Simulation summary

LaCoAl5 [P4/mmm]
functional: DFT-r2SCAN
field gradient Vzz (La): 2.25 ×10²¹ V/m²
field gradient's asymmetry (La): 0.00
quadrupole coupling size (La): 11.2 MHz
highest NQR line (La): 2.40 MHz
field gradient Vzz (Co): -1.46 ×10²¹ V/m²
field gradient's asymmetry (Co): 0.00

MnTi3S6 [R-3]
functional: DFT-r2SCAN
field gradient Vzz (Mn): -2.29 ×10²¹ V/m²
field gradient's asymmetry (Mn): 0.00
quadrupole coupling size (Mn): 18.3 MHz
highest NQR line (Mn): 5.49 MHz
field gradient Vzz (S): 2.35 ×10²¹ V/m²
field gradient's asymmetry (S): 0.30

HfPd5Au6 [Immm]
functional: DFT-r2SCAN
field gradient Vzz (Hf): 6.17 ×10²¹ V/m²
quadrupole coupling size (Hf): 503 MHz
highest NQR line (Hf): 106 MHz

RbAgCrO4 [P31c]
functional: DFT-r2SCAN
field gradient Vzz (Cr): -0.126 ×10²¹ V/m²
field gradient's asymmetry (Cr): 0.00
quadrupole coupling size (Cr): 0.455 MHz
highest NQR line (Cr): 0.228 MHz

Ba7Ta2Nb4O21 [R-3m]
functional: DFT-r2SCAN
field gradient Vzz (Ta): 5.28 ×10²¹ V/m²
field gradient's asymmetry (Ta): 0.00
quadrupole coupling size (Ta): 404 MHz
highest NQR line (Ta): 86.7 MHz

LaAl4 [Imma]
functional: DFT-r2SCAN
field gradient Vzz (La): 0.79 ×10²¹ V/m²
field gradient's asymmetry (La): 0.85
quadrupole coupling size (La): 3.94 MHz
highest NQR line (La): 0.778 MHz

Ho2ZrS5 [Pnma]
functional: DFT-r2SCAN
field gradient Vzz (Zr): 4.31 ×10²¹ V/m²
field gradient's asymmetry (Zr): 0.91
quadrupole coupling size (Zr): 18.3 MHz
highest NQR line (Zr): 4.92 MHz

SrCa5Mg3 [P63/mcm]
functional: DFT-r2SCAN
field gradient Vzz (Sr): 4.78 ×10²¹ V/m²
field gradient's asymmetry (Sr): 0.00
quadrupole coupling size (Sr): 35.3 MHz
highest NQR line (Sr): 5.88 MHz
field gradient Vzz (Mg): 0.86 ×10²¹ V/m²
field gradient's asymmetry (Mg): 0.08